Simulation summary

Ag12CuAu (Cmmm), -1% uniaxial strain along [100] | r2SCAN meta-GGA | longest distance from Au to its first shell of neighbours: 2.872 Å